At the HSE06+SOC level, kesterite-type CZTS shows a thermoelectric power of the undoped crystal parallel to the a axis at 900 K of -396 uV/K and a thermoelectric power of the undoped crystal parallel to the c axis at 900 K of -352 uV/K. At the r²SCAN+SOC level, SrWN3 (space group P1) (remark: The undoped crystal's own electrons and holes change the coefficient by 10 μV/K or more up to 10¹⁸ per cm³ at 900 K, and the second set's often at heavier doping and lower temperature too. Those values hang on the gap, and on giving electrons and holes the same relaxation time. r2SCAN usually makes a gap too narrow. HSE06 gives these bands a gap of 1.92 eV) shows a Seebeck coefficient α (undoped, direction of maximum σ, T = 600 K) of -567 uV/K, a Seebeck coefficient α (undoped, direction of maximum σ, T = 900 K) of -503 uV/K, an intrinsic thermopower along the second most conductive direction at 600 K of 16 uV/K, an intrinsic thermopower along the second most conductive direction at 900 K of -20 uV/K, a S (undoped, third-best conducting axis, 600 K) of 556 uV/K and a S (undoped, third-best conducting axis, 900 K) of 571 uV/K. At the r²SCAN+SOC level, Nd4O4Se3 (space group Amm2) shows an intrinsic Seebeck coefficient at 900 K of -341 uV/K. According to r²SCAN+SOC, KZn4P3 (space group R-3m) (remark: The undoped crystal's own electrons and holes change the coefficient by 10 μV/K or more up to 10¹⁸ per cm³ at 600 K and up to 10¹⁹ at 900 K, and the second set's often at heavier doping and lower temperature too. Those values, of which some even have their sign reversed, hang on the gap, and on giving electrons and holes the same relaxation time. r2SCAN usually makes a gap too narrow. HSE06 gives these bands a gap of 1.17 eV) has a thermoelectric power of the undoped crystal parallel to the a axis at 600 K of -237 uV/K, a thermoelectric power of the undoped crystal parallel to the a axis at 900 K of -185 uV/K, a thermoelectric power of the undoped crystal parallel to the c axis at 600 K of -248 uV/K and a thermoelectric power of the undoped crystal parallel to the c axis at 900 K of -251 uV/K. At the r²SCAN+SOC level, BaS2 (barium disulfide) (space group C2/c) shows an intrinsic Seebeck coefficient at 900 K of -862 uV/K. At the HSE06+SOC level, Ag2GeTe3 (space group Cc) shows a Seebeck coefficient α (undoped, direction of maximum σ, T = 300 K) of -267 uV/K, a Seebeck coefficient α (undoped, direction of maximum σ, T = 600 K) of -126 uV/K, a Seebeck coefficient α (undoped, direction of maximum σ, T = 900 K) of -41 uV/K, an intrinsic thermopower along the second most conductive direction at 300 K of -336 uV/K, an intrinsic thermopower along the second most conductive direction at 600 K of -170 uV/K and an intrinsic thermopower along the second most conductive direction at 900 K of -149 uV/K. According to r²SCAN+SOC, 1T-hafnium disulfide (space group P-3m1) (remark: The undoped crystal's own electrons and holes change the coefficient by 10 μV/K or more up to 10¹⁸ per cm³ at 900 K, and the second set's often at heavier doping and lower temperature too. Those values hang on the gap, and on giving electrons and holes the same relaxation time. r2SCAN usually makes a gap too narrow. HSE06 gives these bands a gap of 1.84 eV) has an intrinsic Seebeck coefficient at 900 K of -125 uV/K. At the r²SCAN+SOC level, PtSiS (space group Pca21) shows a thermoelectric power of the undoped crystal parallel to the a axis at 900 K of -271 uV/K, an undoped b-axis Seebeck coefficient at 900 K of -28 uV/K and a thermoelectric power of the undoped crystal parallel to the c axis at 900 K of -340 uV/K. According to r²SCAN+SOC, ordered Sc2Se0.5S2.5 (space group C2/m) (remark: The undoped crystal's own electrons and holes change the coefficient by 10 μV/K or more up to 10¹⁹ per cm³ at 600 K and up to 10²⁰ at 900 K, and the second set's often at heavier doping and lower temperature too. Those values, of which some even have their sign reversed, hang on the gap, and on giving electrons and holes the same relaxation time. r2SCAN usually makes a gap too narrow. HSE06 gives these bands a gap of 0.95 eV) has a Seebeck coefficient α (undoped, direction of maximum σ, T = 300 K) of -351 uV/K, a Seebeck coefficient α (undoped, direction of maximum σ, T = 600 K) of -274 uV/K, a Seebeck coefficient α (undoped, direction of maximum σ, T = 900 K) of -188 uV/K, an intrinsic thermopower along the second most conductive direction at 300 K of -511 uV/K, an intrinsic thermopower along the second most conductive direction at 600 K of -246 uV/K and an intrinsic thermopower along the second most conductive direction at 900 K of -206 uV/K. At the r²SCAN+SOC level, SrCaZnSbAs (space group Cmc21) (remark: The undoped crystal's own electrons and holes change the coefficient by 10 μV/K or more up to 10¹⁸ per cm³ at 900 K, and the second set's often at heavier doping and lower temperature too. Those values hang on the gap, and on giving electrons and holes the same relaxation time. r2SCAN usually makes a gap too narrow. HSE06 gives these bands a gap of 0.83 eV) shows an intrinsic Seebeck coefficient at 600 K of -22 uV/K and an intrinsic Seebeck coefficient at 900 K of -30 uV/K. According to r²SCAN+SOC, InIrSe3 (space group R-3) (remark: The undoped crystal's own electrons and holes change the coefficient by 10 μV/K or more up to 10¹⁸ per cm³ at 300 K, up to 10²⁰ at 600 K and up to 10²⁰ at 900 K, and the second set's often at heavier doping and lower temperature too. Those values, of which some even have their sign reversed, hang on the gap, and on giving electrons and holes the same relaxation time. r2SCAN usually makes a gap too narrow. HSE06 gives these bands a gap of 0.73 eV) has a thermoelectric power of the undoped crystal parallel to the a axis at 300 K of -306 uV/K, a thermoelectric power of the undoped crystal parallel to the a axis at 600 K of -124 uV/K, a thermoelectric power of the undoped crystal parallel to the a axis at 900 K of -56 uV/K, a thermoelectric power of the undoped crystal parallel to the c axis at 300 K of -405 uV/K, a thermoelectric power of the undoped crystal parallel to the c axis at 600 K of -223 uV/K and a thermoelectric power of the undoped crystal parallel to the c axis at 900 K of -220 uV/K. At the HSE06+SOC level, Rh3InPbS2 (space group R-3m) shows an intrinsic Seebeck coefficient at 300 K of -18 uV/K, an intrinsic Seebeck coefficient at 600 K of -20 uV/K and an intrinsic Seebeck coefficient at 900 K of -15 uV/K. According to r²SCAN+SOC, LaBiO2Te (space group I4mm) (remark: The undoped crystal's own electrons and holes change the coefficient by 10 μV/K or more up to 10¹⁸ per cm³ at 600 K and up to 10¹⁹ at 900 K, and the second set's often at heavier doping and lower temperature too. Those values hang on the gap, and on giving electrons and holes the same relaxation time. r2SCAN usually makes a gap too narrow. HSE06 gives these bands a gap of 1.01 eV) has a thermoelectric power of the undoped crystal parallel to the a axis at 600 K of -146 uV/K, a thermoelectric power of the undoped crystal parallel to the a axis at 900 K of 5 uV/K, a thermoelectric power of the undoped crystal parallel to the c axis at 600 K of -713 uV/K and a thermoelectric power of the undoped crystal parallel to the c axis at 900 K of -562 uV/K. According to HSE06+SOC, CoAuSe2 (space group R-3m) has an intrinsic Seebeck coefficient at 300 K of -35 uV/K, an intrinsic Seebeck coefficient at 600 K of -69 uV/K and an intrinsic Seebeck coefficient at 900 K of -81 uV/K. At the HSE06+SOC level, 6R-CaSi2 (space group R-3m) shows a thermoelectric power of the undoped crystal parallel to the a axis at 300 K of -17 uV/K, a thermoelectric power of the undoped crystal parallel to the a axis at 600 K of -34 uV/K, a thermoelectric power of the undoped crystal parallel to the a axis at 900 K of -47 uV/K, a thermoelectric power of the undoped crystal parallel to the c axis at 300 K of 8 uV/K, a thermoelectric power of the undoped crystal parallel to the c axis at 600 K of 16 uV/K and a thermoelectric power of the undoped crystal parallel to the c axis at 900 K of 24 uV/K. According to HSE06+SOC, BaP4Te2 (space group Pnma) has a thermoelectric power of the undoped crystal parallel to the a axis at 900 K of 206 uV/K, an undoped b-axis Seebeck coefficient at 900 K of -563 uV/K and a thermoelectric power of the undoped crystal parallel to the c axis at 900 K of -240 uV/K. At the r²SCAN+SOC level, TlTbSe2 (space group R-3m) shows a thermoelectric power of the undoped crystal parallel to the a axis at 900 K of 116 uV/K and a thermoelectric power of the undoped crystal parallel to the c axis at 900 K of 704 uV/K. According to HSE06+SOC, Ba2BiSbS5 (space group Cmc21) has a thermoelectric power of the undoped crystal parallel to the c axis at 300 K of 373 uV/K, a thermoelectric power of the undoped crystal parallel to the c axis at 600 K of 280 uV/K and a thermoelectric power of the undoped crystal parallel to the c axis at 900 K of 254 uV/K. At the r²SCAN+SOC level, Be2GeSiAs4 (space group I-4) (remark: The undoped crystal's own electrons and holes change the coefficient by 10 μV/K or more up to 10¹⁸ per cm³ at 900 K, and the second set's often at heavier doping and lower temperature too. Those values hang on the gap, and on giving electrons and holes the same relaxation time. r2SCAN usually makes a gap too narrow. HSE06 gives these bands a gap of 1.15 eV) shows an intrinsic Seebeck coefficient at 600 K of 30 uV/K and an intrinsic Seebeck coefficient at 900 K of 68 uV/K. According to HSE06+SOC, CuAuSe4 (space group P21/m) has a S (undoped, third-best conducting axis, 600 K) of -11 uV/K. According to HSE06+SOC, CuInSiTe4 (space group I-4) has a thermoelectric power of the undoped crystal parallel to the a axis at 900 K of -199 uV/K and a thermoelectric power of the undoped crystal parallel to the c axis at 900 K of 127 uV/K. At the HSE06+SOC level, PdSi3P2 (space group P1) shows a S (undoped, third-best conducting axis, 300 K) of 243 uV/K and a S (undoped, third-best conducting axis, 600 K) of 158 uV/K. According to r²SCAN+SOC, BaPd(PO4)2 (space group C2/m) (remark: The undoped crystal's own electrons and holes change the coefficient by 10 μV/K or more up to 10¹⁸ per cm³ at 900 K, and the second set's often at heavier doping and lower temperature too. Those values hang on the gap, and on giving electrons and holes the same relaxation time. r2SCAN usually makes a gap too narrow. HSE06 gives these bands a gap of 2.62 eV) has a Seebeck coefficient α (undoped, direction of maximum σ, T = 600 K) of -472 uV/K, a Seebeck coefficient α (undoped, direction of maximum σ, T = 900 K) of -321 uV/K, an intrinsic thermopower along the second most conductive direction at 600 K of 395 uV/K, an intrinsic thermopower along the second most conductive direction at 900 K of 437 uV/K, a S (undoped, third-best conducting axis, 600 K) of -756 uV/K and a S (undoped, third-best conducting axis, 900 K) of -454 uV/K. At the r²SCAN+SOC level, Mg2Sn2As3P (space group C2) shows a Seebeck coefficient α (undoped, direction of maximum σ, T = 600 K) of -521 uV/K, a Seebeck coefficient α (undoped, direction of maximum σ, T = 900 K) of -333 uV/K, an intrinsic thermopower along the second most conductive direction at 600 K of -686 uV/K, an intrinsic thermopower along the second most conductive direction at 900 K of -430 uV/K, a S (undoped, third-best conducting axis, 600 K) of -779 uV/K and a S (undoped, third-best conducting axis, 900 K) of -474 uV/K. At the r²SCAN+SOC level, Cu2GaAlS4 (space group I-4) shows an intrinsic Seebeck coefficient at 900 K of -713 uV/K. At the r²SCAN+SOC level, ordered Hg0.5Zn0.5S (space group P-4m2) (remark: The undoped crystal's own electrons and holes change the coefficient by 10 μV/K or more up to 10¹⁸ per cm³ at 900 K, and the second set's often at heavier doping and lower temperature too. Those values hang on the gap, and on giving electrons and holes the same relaxation time. r2SCAN usually makes a gap too narrow. HSE06 gives these bands a gap of 1.54 eV) shows a thermoelectric power of the undoped crystal parallel to the a axis at 600 K of -526 uV/K, a thermoelectric power of the undoped crystal parallel to the a axis at 900 K of -345 uV/K, a thermoelectric power of the undoped crystal parallel to the c axis at 600 K of -508 uV/K and a thermoelectric power of the undoped crystal parallel to the c axis at 900 K of -330 uV/K. According to r²SCAN+SOC, LaZnPO (space group P4/nmm) (remark: The undoped crystal's own electrons and holes change the coefficient by 10 μV/K or more up to 10¹⁸ per cm³ at 900 K, and the second set's often at heavier doping and lower temperature too. Those values hang on the gap, and on giving electrons and holes the same relaxation time. r2SCAN usually makes a gap too narrow. HSE06 gives these bands a gap of 1.40 eV) has a thermoelectric power of the undoped crystal parallel to the a axis at 600 K of -291 uV/K, a thermoelectric power of the undoped crystal parallel to the a axis at 900 K of -196 uV/K, a thermoelectric power of the undoped crystal parallel to the c axis at 600 K of -381 uV/K and a thermoelectric power of the undoped crystal parallel to the c axis at 900 K of -263 uV/K. According to r²SCAN+SOC, filled skutterudite ThRu4P12 (remark: The undoped crystal's own electrons and holes change the coefficient by 10 μV/K or more up to 10¹⁸ per cm³ at 300 K, up to 10¹⁹ at 600 K and up to 10²⁰ at 900 K, and the second set's often at heavier doping and lower temperature too. Those values hang on the gap, and on giving electrons and holes the same relaxation time. r2SCAN usually makes a gap too narrow. HSE06 gives these bands a gap of 0.37 eV) has an intrinsic Seebeck coefficient at 300 K of 141 uV/K, an intrinsic Seebeck coefficient at 600 K of 77 uV/K and an intrinsic Seebeck coefficient at 900 K of 60 uV/K. According to r²SCAN+SOC, BaMg2P2 (space group P-3m1) has a thermoelectric power of the undoped crystal parallel to the a axis at 900 K of -388 uV/K and a thermoelectric power of the undoped crystal parallel to the c axis at 900 K of 457 uV/K. At the HSE06+SOC level, beta-tungsten diphosphide shows a thermoelectric power of the undoped crystal parallel to the c axis at 300 K of 12 uV/K, a thermoelectric power of the undoped crystal parallel to the c axis at 600 K of 18 uV/K and a thermoelectric power of the undoped crystal parallel to the c axis at 900 K of 20 uV/K. At the HSE06+SOC level, ordered Cd0.75Zn0.25O (space group Cmmm) shows a thermoelectric power of the undoped crystal parallel to the a axis at 600 K of -560 uV/K, a thermoelectric power of the undoped crystal parallel to the a axis at 900 K of -341 uV/K, an undoped b-axis Seebeck coefficient at 600 K of -279 uV/K, an undoped b-axis Seebeck coefficient at 900 K of -196 uV/K, a thermoelectric power of the undoped crystal parallel to the c axis at 600 K of -550 uV/K and a thermoelectric power of the undoped crystal parallel to the c axis at 900 K of -334 uV/K. According to r²SCAN+SOC, SrSnP (space group P4/nmm) (remark: The undoped crystal's own electrons and holes change the coefficient by 10 μV/K or more up to 10²¹ per cm³ at 300 K, up to 10²¹ at 600 K and up to 10²¹ at 900 K, and the second set's often at heavier doping and lower temperature too. Those values, of which some even have their sign reversed, hang on the overlap, and on giving electrons and holes the same relaxation time. r2SCAN can close a real gap. HSE06 gives these bands no gap) has an intrinsic Seebeck coefficient at 600 K of -6 uV/K.